Calculated properties

At the DFT (LDA) level, stannite-type Cu₂ZnSnSe₄ shows a unit cell volume (16 atoms) of 353.2 Å³. According to HISS, W₃Fe (Cmmm) has a unit cell volume (Z = 2) of 120.5 Å³. According to rev-vdW-DF2, KAuTe₂ (C2/m) has a conventional cell volume (Z = 2) of 273.2 Å³ and a volume per atom of 34.15 Å³. According to DFT (r2SCAN), ZrRh₆SiB₃ (P6̄m2) has a unit cell volume of 135.0 Å³, a number of formula units Z of 1 and a volume per atom of 12.27 Å³. According to r2SCAN+U, AgFeV₂O₇ (P1̄) has a cell volume (Z = 2) of 283.6 Å³ and a volume per atom of 12.89 Å³. According to PBE+U, CsCoTiF₇ (Cmcm) has a unit cell volume of 636.4 Å³, a number of formula units Z of 4 and a volume per atom of 15.91 Å³. According to mBEEF, Ti₃Si (Cmcm) has a volume of the unit cell of 245.9 Å³ and a number of atoms in the cell of 16. At the r2SCAN+rVV10 level, InAlTe₂ (I4/mcm) shows a unit-cell volume of 484.6 Å³ and a number of formula units Z of 4. At the r2SCAN+D3(BJ) level, PbH₃BCl₅NSi (P2₁/m) shows a unit cell volume of 513.1 Å³, a number of formula units Z of 2 and a volume per atom of 21.38 Å³. According to DFT (r2SCAN), Mg₄CdTe₅ (P3m1) has a cell volume V of 682.4 Å³ and a number of formula units Z of 2. According to PET-MAD-S 1.6 (machine-learned potential), MgWS₄ (P2/c) has a unit cell volume of 242.8 Å³ and a number of atoms in the cell of 12. According to PET-OMat-S (machine-learned potential), LiTaF3 (P63/mmc) has a unit cell volume of 180.3 Å³ and a number of formula units Z of 2. According to PET-OMAD-S (machine-learned potential), Ti₄AlAg₃ (I4/mmm) has a volume of the unit cell of 257.6 Å³ and a number of atoms in the cell of 16. According to DFT (PBEsol), Pb₃SiSn₄ (Cm) has a unit cell volume (16 atoms) of 560.7 Å³ and a volume per atom of 35.04 Å³. According to TM, Ba₄Ga (I4/m) has a unit cell volume (Z = 2) of 482.0 Å³. According to hybrid DFT (HSE06), Ni2PbGa2 (P63/mmc) has a unit cell volume (10 atoms) of 165.4 Å³.